When Ag2OsCl4F2 [C2/m] is calculated with r²SCAN+rVV10, the hole mass (along b) is 0.89 m_e and the hole mass (at 21° from [101]) is 40 m_e.

We ran r²SCAN+rVV10 on Te4Y2Zn [Pnma] and found that its hole mass (along a) is 0.43 m_e, its hole mass (along b) is 0.44 m_e and its hole mass (along c) is 0.67 m_e.

When AlAs3Cl4S5 [P21/m] is calculated with r²SCAN+rVV10, the hole mass (along a) is 2.4 m_e, the hole mass (along b) is 5.6 m_e and the hole mass (normal to the ab plane) is 31 m_e.

We ran r²SCAN+U on Mn2Na2O3 [P43212] and found that its hole mass (in the ab plane) is 2.2 m_e.

We ran r2SCAN on F12K6Tl [R-3] and found that its hole mass (in the ab plane) is 14 m_e and its hole mass (along c) is 24 m_e.

We ran r²SCAN+U on B2Ba2Fe2MgO18P4 [P-1] and found that its hole mass (along a) is 17 m_e.

We ran r²SCAN+rVV10 on F2NiO4 [Pca21] and found that its hole mass (along c) is 24 m_e and its hole mass (along b) is 38 m_e.

When Pb2TiVO6 [I4mm] is calculated with r²SCAN+U, the hole mass (in the ab plane) is 4.6 m_e.

When CuNa2PS4 [I-4] is calculated with r2SCAN, the hole mass (in the ab plane) is 4.3 m_e and the hole mass (along c) is 3.0 m_e.

When Na5HF4 [R-3m] is calculated with r2SCAN, the hole mass (in the ab plane) is 1.3 m_e.

We ran r2SCAN on Ca3Rh2(SeO3)6 [R-3c] and found that its hole mass (in the ab plane) is 5.5 m_e and its hole mass (along c) is 8.3 m_e.

We ran r²SCAN+rVV10 on Br8CdTl2 [C2/m] and found that its hole mass (along b) is 0.71 m_e, its hole mass (at 24° from [101]) is 7.8 m_e and its hole mass (at 16° from [10−1]) is 8.7 m_e.

When O9SnV3 [Cc] is calculated with r²SCAN+U, the hole mass (at 5° from c) is 3.0 m_e, the hole mass (along b) is 3.6 m_e and the hole mass (at 5° from the normal to the bc plane) is 17 m_e.

We ran r²SCAN+U+rVV10 on Br8CoNa3Tl3 [R-3m] and found that its hole mass (in the ab plane) is 2.1 m_e and its hole mass (along c) is 0.35 m_e.

We ran r²SCAN+rVV10 on CsLiSe3U [Cmcm] and found that its hole mass (along c) is 4.7 m_e and its hole mass (along a) is 7.5 m_e.

We ran r2SCAN on F6HgSr2 [Immm] and found that its hole mass (along a) is 1.8 m_e and its hole mass (along b) is 5.8 m_e.

When La3Tc2O10 [C2/m] is calculated with r2SCAN, the hole mass (along b) is 5.9 m_e, the hole mass (at 12° from the normal to the bc plane) is 10 m_e and the hole mass (at 12° from c) is 30 m_e.

We ran r2SCAN on CuMoO4 [Cmcm] and found that its hole mass (along b) is 47 m_e and its hole mass (along c) is 48 m_e.

When HIORb2 [P21/m] is calculated with r²SCAN+rVV10, the hole mass (along b) is 0.62 m_e and the hole mass (along c) is 3.3 m_e.

We ran r²SCAN+rVV10 on cyclotriborazane (B3H12N3) and found that its hole mass (along a) is 2.1 m_e, its hole mass (along c) is 2.4 m_e and its hole mass (along b) is 4.6 m_e.

We ran r2SCAN on AgF5Ti [C2/c] and found that its hole mass (along b) is 1.3 m_e, its hole mass (at 5° from c) is 10 m_e and its hole mass (at 5° from the normal to the bc plane) is 19 m_e.

When C20H6F8N6O6 [P-1] is calculated with r²SCAN+rVV10, the hole mass (along [1−10]) is 32 m_e.

We ran r²SCAN+rVV10 on Hf3S8Ti [R-3m] and found that its hole mass (in the ab plane) is 1.0 m_e and its hole mass (along c) is 0.46 m_e.

We ran r2SCAN on AtCsO3 [R3m] and found that its hole mass (in the ab plane) is 0.95 m_e and its hole mass (along c) is 0.50 m_e.

We ran r2SCAN on monoclinic HO2Tm and found that its hole mass (along a) is 0.80 m_e, its hole mass (along b) is 1.4 m_e and its hole mass (normal to the ab plane) is 24 m_e.

We ran r2SCAN on Rb3AlF6 [C2/m] and found that its hole mass (at 5° from a) is 20 m_e, its hole mass (at 5° from the normal to the ab plane) is 23 m_e and its hole mass (along b) is 38 m_e.

When Ag2F6Sn [P21/c] is calculated with r2SCAN, the hole mass (along b) is 5.0 m_e, the hole mass (at 6° from the normal to the bc plane) is 7.6 m_e and the hole mass (at 6° from c) is 41 m_e.

We ran r2SCAN on RbKCdSn [Amm2] and found that its hole mass (along b) is 0.56 m_e, its hole mass (along a) is 1.0 m_e and its hole mass (along c) is 2.6 m_e.

When CrRb2Se2 [Ibam] is calculated with r²SCAN+rVV10, the hole mass (along c) is 4.5 m_e and the hole mass (along a) is 10 m_e.

We ran r²SCAN+rVV10 on BrCs2I5Nb [I4mm] and found that its hole mass (in the ab plane) is 5.6 m_e and its hole mass (along c) is 24 m_e.

We ran r2SCAN on MgO3Se [Pnma] and found that its hole mass (along c) is 2.0 m_e, its hole mass (along a) is 2.0 m_e and its hole mass (along b) is 5.6 m_e.

We ran r²SCAN+rVV10 on Br7Nb3Se [P3m1] and found that its hole mass (in the ab plane) is 6.8 m_e and its hole mass (along c) is 6.9 m_e.